Q: What does r2SCAN give for the 121Sb Mössbauer spectrum of NdCoSb3 (Pbcm)?
A: The ⟨δ⟩ relative to InSb is -0.08 mm/s.

Q: What does PET-MAD-S 1.6 (machine-learned potential) give for tetragonal ordered Ga0.75Al0.25N (I-42m) (biaxially strained by +2.4% in the (001) plane)?
A: The strain energy Es is 10.47 meV/atom and the average in-plane stress (tensile positive) is 6.121 GPa.

Task: estimate the r2SCAN+rVV10 shifted to the HSE06 gap result for rhombohedral ordered PbTe0.8S0.2 (R-3m).
Answer: refractive index at 589 nm (E ⊥ c) 7.14 and refractive index nc at 589 nm 7.38

Task: estimate the r2SCAN+rVV10 result for hexagonal Y4As3Te (P6_3/mmc).
Answer: barycentre of the filled part of the Te 5s band referenced to the Fermi energy -12.44 eV, per-atom electron population of the occupied Te(5p) states 4.6 and barycentre of the filled part of the Te 5p band referenced to the Fermi energy -4.07 eV